Computed values

RuMoB3 (P63mc)
functional: DFT-r2SCAN
total magnetic moment per atom: 0.00 Bohr magnetons per atom

Al2Zr3 (P42/mnm)
functional: DFT-r2SCAN
total magnetic moment per atom: 0.05 Bohr magnetons per atom

K6(B3O6)(N3)3 (R32)
functional: DFT-r2SCAN
total magnetic moment per atom: 0.00 Bohr magnetons per atom

LiBH4 (P42/nmc)
functional: DFT-r2SCAN
total magnetic moment per atom: 0.00 Bohr magnetons per atom

Ni2CeKP2 (P-3m1)
functional: DFT-r2SCAN
total magnetic moment per atom: 0.00 Bohr magnetons per atom

MnNaK2H5 (I4/mcm)
functional: DFT-r2SCAN
total magnetic moment per atom: 0.00 Bohr magnetons per atom

In2CuCa (I4/mcm)
functional: r2SCAN+rVV10
total magnetic moment per atom: 0.00 Bohr magnetons per atom

CoBaKF6 (F-43m)
functional: r2SCAN+U
total magnetic moment per atom: 0.00 Bohr magnetons per atom

La2GeI2 (R-3m)
functional: HSE06+D3
total magnetic moment per atom: 0.00 Bohr magnetons per atom

SrYInTe3 (C2/m)
functional: DFT-HSE06
total magnetic moment per atom: 0.00 Bohr magnetons per atom

Re2VSi2 (I4/mmm)
functional: DFT-PBEsol
total magnetic moment per atom: 0.00 Bohr magnetons per atom

TiNi3-type Pd3Th
functional: DFT-r2SCAN
total magnetic moment per atom: 0.00 Bohr magnetons per atom

BaSrI3 (Cm)
functional: r2SCAN+rVV10
total magnetic moment per atom: 0.00 Bohr magnetons per atom

HfBa2O4 (I4/mmm)
functional: DFT-PBE
total magnetic moment per atom: 0.00 Bohr magnetons per atom

CuZrP (Pnma)
functional: DFT-PBEsol
total magnetic moment per atom: 0.00 Bohr magnetons per atom

Mg6RhGe2H6 (P-3m1)
functional: DFT-r2SCAN
total magnetic moment per atom: 0.00 Bohr magnetons per atom

PdAsS (Pca21)
functional: DFT-PBEsol
total magnetic moment per atom: 0.00 Bohr magnetons per atom

SmSI-type HfNCl
functional: r2SCAN+D4
total magnetic moment per atom: 0.00 Bohr magnetons per atom

Au7K2Rb (Cmmm)
functional: DFT-r2SCAN
total magnetic moment per atom: 0.00 Bohr magnetons per atom

GaKH3 (P-1)
functional: r2SCAN+rVV10
total magnetic moment per atom: 0.00 Bohr magnetons per atom

Fe2KS3 (Cmcm)
functional: DFT-r2SCAN
total magnetic moment per atom: 1.50 Bohr magnetons per atom

Al2CdNa2Te5 (C2)
functional: HSEsol
total magnetic moment per atom: 0.00 Bohr magnetons per atom

GaLiO2 (P4/mmm)
functional: DFT-PBE
total magnetic moment per atom: 0.00 Bohr magnetons per atom

hexagonal Laves phase Mg2Ca
functional: DFT-r2SCAN
total magnetic moment per atom: 0.00 Bohr magnetons per atom